SrMoO2N [P4/mmm] was studied in r2SCAN, where its energy above hull (E_hull) equals 83 meV/atom, its atomisation energy per atom equals 5.63 eV atom⁻¹, its Fermi-level density of states equals 0.22 per eV per atom, its bare linear specific-heat coefficient γ_b equals 2.55 mJ/(mol K²) and its mass density equals 6.12 g cm⁻³.
ThMgPd2Ge2 [P-3m1] was studied in r2SCAN, where its energy above hull (E_hull) equals 0.0 meV/atom, its atomisation energy per atom equals 4.71 eV atom⁻¹, its Fermi-level density of states equals 0.50 per eV per atom, its bare linear specific-heat coefficient γ_b equals 7.14 mJ/(mol K²), its mass density equals 9.00 g cm⁻³ and its formation energy per atom including spin-orbit coupling equals -0.776 eV atom⁻¹.